Simulation summary

crystal	space group	system	method	result
tin germanide (SnGe7)	No. 215	-	DFT-r2SCAN	isochoric molar heat capacity at 50 K 56.0 J/(mol K); isochoric molar heat capacity at 100 K 118.4 J/(mol K); isochoric molar heat capacity at 200 K 171.2 J/(mol K); isochoric molar heat capacity at 298 K 185.6 J/(mol K); isochoric molar heat capacity at 600 K 196.0 J/(mol K); isochoric molar heat capacity at 1000 K 198.4 J/(mol K)
Al2Se5	I4/m	-	DFT-r2SCAN	S(298.15 K) 236.81 J/(mol K)
CaRh2PdGa4 intermetallic	No. 166	-	DFT-r2SCAN	E above hull 102 meV per atom; energy of cohesion 4.18 eV per atom; DOS at the Fermi level 0.44 per eV per atom; unenhanced Sommerfeld coefficient γ 8.32 mJ/(mol K²); theoretical density 7.64 g/cc
strontium beryllium arsenide (SrBeAs2)	No. 42	-	DFT-r2SCAN	E above hull 5 meV per atom; energy of cohesion 3.64 eV per atom; DOS at the Fermi level 0.008 per eV per atom; unenhanced Sommerfeld coefficient γ 0.08 mJ/(mol K²); theoretical density 4.86 g/cc
Y4Bi2PTe	No. 10	-	r²SCAN+rVV10	E above hull 74 meV per atom; energy of cohesion 4.98 eV per atom; DOS at the Fermi level 0.27 per eV per atom; unenhanced Sommerfeld coefficient γ 5.04 mJ/(mol K²); theoretical density 6.83 g/cc; heat of formation with spin-orbit effects included -1.405 eV per atom
OsGa3 intermetallic	No. 136	-	DFT-r2SCAN	50 K vibrational entropy 13.6 J/(mol K); 100 K vibrational entropy 46.4 J/(mol K); 200 K vibrational entropy 100.0 J/(mol K); 298 K vibrational entropy 136.4 J/(mol K); 600 K vibrational entropy 203.6 J/(mol K); 1000 K vibrational entropy 254.0 J/(mol K)
Sr2MgGa3	Fmmm	-	DFT-r2SCAN	E above hull 74 meV per atom; energy of cohesion 2.72 eV per atom; DOS at the Fermi level 0.39 per eV per atom; unenhanced Sommerfeld coefficient γ 5.52 mJ/(mol K²); theoretical density 4.29 g/cc
ScNiGa	P63/mmc	-	PBEsol+DMFT	electronic specific-heat coefficient γ 4.188 mJ/(mol K²)
uranium zirconium nitride (UZr3N4)	No. 13	-	DFT-r2SCAN	E above hull 38 meV per atom; energy of cohesion 7.04 eV per atom; DOS at the Fermi level 0.51 per eV per atom; unenhanced Sommerfeld coefficient γ 9.68 mJ/(mol K²); theoretical density 9.30 g/cc; heat of formation with spin-orbit effects included -1.846 eV per atom
Sr3CaSb2	Ibam	-	r²SCAN+rVV10	E above hull 74 meV per atom; energy of cohesion 3.30 eV per atom; DOS at the Fermi level 0.10 per eV per atom; unenhanced Sommerfeld coefficient γ 1.38 mJ/(mol K²); theoretical density 4.29 g/cc; heat of formation with spin-orbit effects included -1.032 eV per atom
Sr2Pt4Ge3Si	No. 115	-	DFT-r2SCAN	E above hull 21 meV per atom; energy of cohesion 5.14 eV per atom; DOS at the Fermi level 0.41 per eV per atom; unenhanced Sommerfeld coefficient γ 9.6 mJ/(mol K²); theoretical density 10.3 g/cc; heat of formation with spin-orbit effects included -0.854 eV per atom
CoCd2	Fddd	-	PBEsol+DMFT	electronic specific-heat coefficient γ 34.68 mJ/(mol K²)
NiAgCu4 intermetallic	No. 164	-	PBEsol+DMFT	electronic specific-heat coefficient γ 9.684 mJ/(mol K²)
Ti2CO	No. 141	(110)-oriented surface, t_film = 6.0 Å	PBEsol+DMFT	electronic specific-heat coefficient γ 7.464 mJ/(mol K²)
strontium nickel germanide (Sr3Ni4Ge4)	No. 217	-	DFT-r2SCAN	E above hull 49 meV per atom; energy of cohesion 4.08 eV per atom; DOS at the Fermi level 0.39 per eV per atom; unenhanced Sommerfeld coefficient γ 10.0 mJ/(mol K²); theoretical density 6.23 g/cc
V6RhPt intermetallic	No. 200	-	DFT-r2SCAN	E above hull 4 meV per atom; energy of cohesion 5.32 eV per atom; DOS at the Fermi level 1.08 per eV per atom; unenhanced Sommerfeld coefficient γ 20.32 mJ/(mol K²); theoretical density 9.26 g/cc; heat of formation with spin-orbit effects included -0.431 eV per atom
TiBi	P213	on the lattice of ZrBi	PBEsol+DMFT	electronic specific-heat coefficient γ 5.262 mJ/(mol K²)
gadolinium iron boride (GdFe2B2)	No. 139	-	DFT-r2SCAN	energy of cohesion 5.45 eV per atom; DOS at the Fermi level 0.33 per eV per atom; unenhanced Sommerfeld coefficient γ 3.85 mJ/(mol K²); theoretical density 7.85 g/cc
Y3Cu4Ge2Si2	Immm	-	DFT-r2SCAN	E above hull 14 meV per atom; energy of cohesion 4.79 eV per atom; DOS at the Fermi level 0.18 per eV per atom; unenhanced Sommerfeld coefficient γ 4.7 mJ/(mol K²); theoretical density 6.39 g/cc
Sn3GeO5	No. 4	-	r²SCAN, harmonic, at constant volume	harmonic vibrational heat capacity at 298 K calculated with r2SCAN 182.7 J/(mol K)
LiAgCu4Ga2S8	Amm2	at 10 GPa	PBEsol+DMFT	electronic specific-heat coefficient γ 20.45 mJ/(mol K²)
Cu2SbTe	P-6m2	-	DFT-r2SCAN	E above hull 103 meV per atom; energy of cohesion 3.11 eV per atom; DOS at the Fermi level 0.43 per eV per atom; unenhanced Sommerfeld coefficient γ 4.08 mJ/(mol K²); theoretical density 7.83 g/cc; heat of formation with spin-orbit effects included 0.046 eV per atom
zirconium niobium germanide (ZrNbGe)	No. 129	-	DFT-r2SCAN	E above hull 12 meV per atom; energy of cohesion 6.10 eV per atom; DOS at the Fermi level 0.41 per eV per atom; unenhanced Sommerfeld coefficient γ 2.91 mJ/(mol K²); theoretical density 7.60 g/cc
barium platinum germanide (Ba4Pt3Ge)	No. 25	-	DFT-r2SCAN	E above hull 79 meV per atom; energy of cohesion 4.43 eV per atom; DOS at the Fermi level 0.41 per eV per atom; unenhanced Sommerfeld coefficient γ 7.68 mJ/(mol K²); theoretical density 8.06 g/cc; heat of formation with spin-orbit effects included -0.760 eV per atom